DFT-r2SCAN run on PrNi₄B(101̄1) surface in P6/mmm, terminated by half a layer of Pr, with Ni beneath finished: surface energy σ = 1.87 J/m^2
DFT-r2SCAN run on Ti2ON2 in C2/m, (010) surface finished: surface energy σ = 1.12 J/m^2
DFT-r2SCAN run on Sc₆CP₂(011) surface in P2₁/c finished: surface energy σ = 1.31 J/m^2
DFT-r2SCAN run on Ge3C2 in Imm2, (110) surface, 4.9 Å film finished: surface energy σ = 1.70 J/m^2
DFT-r2SCAN run on MnFe₂Co(111) surface in F4̄3m finished: surface energy σ = 2.36 J/m^2
DFT-r2SCAN run on RhBO₃(101̄4) surface in R3̄c finished: surface energy σ = 1.40 J/m^2
r2SCAN+rVV10 run on Ba2Zn2Be2Mn2As2Te5 in I-4m2, (001) surface finished: surface energy σ = 0.74 J/m^2
DFT-r2SCAN run on pyrite-type RuSe₂(111) surface, terminated by 3 Se, with Se beneath finished: surface energy σ = 1.49 J/m^2
MEAM (force field) run on Rh(0001) surface in R3̄m, 19.6 Å thick finished: surface energy σ = 2.52 J/m^2
DFT-r2SCAN run on Ta₄NiAl(110) surface in P4/nbm, spin polarization neglected finished: surface energy σ = 2.76 J/m^2
r2SCAN+rVV10 run on Zr₃AlO(110) surface in Pm3̄m finished: surface energy σ = 1.79 J/m^2
DFT-r2SCAN run on HfSn₃O₈(001) surface in P2/m finished: surface energy σ = 1.47 J/m^2
DFT-r2SCAN run on HfZr₄C₄(101) surface in I4/m, 11.8 Å thick finished: surface energy σ = 2.44 J/m^2
r2SCAN+rVV10 run on LiGa3SnP4 in P63mc, (11-22) surface (remark: may be polar) finished: surface energy σ = 1.10 J/m^2
DFT-r2SCAN run on Sc₅P₄S(001) surface in I4/m finished: surface energy σ = 0.79 J/m^2
r2SCAN+rVV10 run on GdFeIn12Se21 in P1, (011) surface (remark: may be polar) finished: surface energy σ = 0.48 J/m^2